Formula & Symmetry & Case & Method & Remark & Energy of formation [eV per atom] \\
\hline
half-Heusler LiInSn & - & - & DFT-r2SCAN & - & -0.27 \\
Na2GeTe4 & P21/c & - & HSEsol & - & -0.48 \\
Ga2STe2 & Imm2 & - & SCAN+rVV10 & - & -0.44 \\
MnFe5Co6 & Cmmm & - & DFT-PBEsol & doubtful & 0.04 \\
Ti4CdAg & P4/mmm & - & DFT-PBEsol & - & -0.09 \\
lithium hexafluorostannate & P42/mnm & - & DFT-r2SCAN & - & -2.98 \\
IrGe2 & Cmce & - & DFT-r2SCAN & - & -0.22 \\
TaZn2 & Fd-3m & - & DFT-r2SCAN & - & -0.16 \\
Sr4PSbICl & P-1 & P-1-type ordering & DFT-r2SCAN & - & -1.73 \\
K2Li4AsSb & Pmm2 & - & WC & - & -0.62 \\
Ca2Cu7Ga3 & P2/m & - & DFT-r2SCAN & - & -0.26 \\
Li2PtS2 & Immm & - & DFT-r2SCAN & - & -1.07 \\
Co3In6Te & I4/mmm & - & DFT-r2SCAN & - & 0.04 \\
Ba6SrCa2Zn3 & Cmm2 & - & DFT-PBEsol & doubtful: it relaxed to a cell whose proportions differ from the given one's by over 8% & -0.06 \\
Y2Te3 & Fddd & - & r2SCAN+SOC & doubtful: it includes the strain energy of another functional's geometry & -1.70 \\
pyrochlore yttrium hafnate & Fd-3m & - & PBE0 & - & -3.69 \\